Simulation summary

1. ZnSnO2 in C2/m, electrons: HSE06 with spin–orbit coupling peak relaxation-time-normalized power factor at 300 K 5.8 ×10¹⁰ W/(m K² s), peak relaxation-time-normalized power factor at 600 K 13 ×10¹⁰ W/(m K² s), peak relaxation-time-normalized power factor at 900 K 21 ×10¹⁰ W/(m K² s)
2. BaO2 in C2/c, no. 15, p-type conduction: HSE06 with spin–orbit coupling peak relaxation-time-normalized power factor at 300 K 30 ×10¹⁰ W/(m K² s), peak relaxation-time-normalized power factor at 600 K 60 ×10¹⁰ W/(m K² s), peak relaxation-time-normalized power factor at 900 K 74 ×10¹⁰ W/(m K² s)
3. Li3P7 in P2_12_12_1, no. 19, p-type conduction: HSE06 with spin–orbit coupling peak relaxation-time-normalized power factor at 300 K 5.9 ×10¹⁰ W/(m K² s), peak relaxation-time-normalized power factor at 600 K 13 ×10¹⁰ W/(m K² s), peak relaxation-time-normalized power factor at 900 K 17 ×10¹⁰ W/(m K² s)
4. RbAlS2O8 in P-3m1, no. 164, p-type conduction: r2SCAN with spin–orbit coupling peak relaxation-time-normalized power factor at 300 K 33 ×10¹⁰ W/(m K² s), peak relaxation-time-normalized power factor at 600 K 40 ×10¹⁰ W/(m K² s), peak relaxation-time-normalized power factor at 900 K 39 ×10¹⁰ W/(m K² s)